Computed values

1. Ni₃O₄ (space group Pbam): r²SCAN+U maximum altermagnetic splitting ΔE_max 0.16 eV, average altermagnetic spin splitting 0.026 eV, E(lowest non-altermagnetic order) − E(lowest altermagnetic order) 1.0 meV per magnetic atom
2. AlV₂O₄ (space group I4₁md): r²SCAN+U maximum altermagnetic splitting ΔE_max 0.33 eV, average altermagnetic spin splitting 0.054 eV
3. Mn₂BrCl₃ (space group P2₁): r²SCAN+U+rVV10 maximum altermagnetic splitting ΔE_max 0.36 eV, average altermagnetic spin splitting 0.073 eV, E(lowest non-altermagnetic order) − E(lowest altermagnetic order) 8.0 meV per magnetic atom
4. MgCoO₂ (space group C2/c): r²SCAN+U maximum altermagnetic splitting ΔE_max 0.37 eV, average altermagnetic spin splitting 0.070 eV, E(lowest non-altermagnetic order) − E(lowest altermagnetic order) 33.3 meV per magnetic atom
5. V2Cl5F (space group Fdd2): r²SCAN maximum altermagnetic splitting ΔE_max 0.09 eV, average altermagnetic spin splitting 0.021 eV, E(lowest non-altermagnetic order) − E(lowest altermagnetic order) 4.2 meV per magnetic atom
6. AgFeS₂ (space group I4̄2d): r²SCAN maximum altermagnetic splitting ΔE_max 0.15 eV, E(lowest non-altermagnetic order) − E(lowest altermagnetic order) 78.5 meV per magnetic atom
7. orthorhombic La₂CuO₄: r²SCAN maximum altermagnetic splitting ΔE_max 0.07 eV, average altermagnetic spin splitting 0.009 eV, E(lowest non-altermagnetic order) − E(lowest altermagnetic order) 0.0 meV per magnetic atom
8. CoCrO(AsO₄) (space group C2/c): r²SCAN+U maximum altermagnetic splitting ΔE_max 0.56 eV, average altermagnetic spin splitting 0.098 eV, E(lowest non-altermagnetic order) − E(lowest altermagnetic order) 7.5 meV per magnetic atom
9. LiMnI₃ (space group P6₃22): r²SCAN+U+rVV10 maximum altermagnetic splitting ΔE_max 0.40 eV, E(lowest non-altermagnetic order) − E(lowest altermagnetic order) 4.7 meV per magnetic atom
10. IrTcF₈ (space group C2/c): r²SCAN maximum altermagnetic splitting ΔE_max 0.12 eV, average altermagnetic spin splitting 0.027 eV, E(lowest non-altermagnetic order) − E(lowest altermagnetic order) 2.5 meV per magnetic atom
11. NaMn₂AsSe (space group I4mm): r²SCAN maximum altermagnetic splitting ΔE_max 0.71 eV, average altermagnetic spin splitting 0.320 eV, E(lowest non-altermagnetic order) − E(lowest altermagnetic order) 4.2 meV per magnetic atom
12. Co₃PdF₁₂ (space group C2/c): r²SCAN+U maximum altermagnetic splitting ΔE_max 0.56 eV, average altermagnetic spin splitting 0.208 eV, E(lowest non-altermagnetic order) − E(lowest altermagnetic order) 14.9 meV per magnetic atom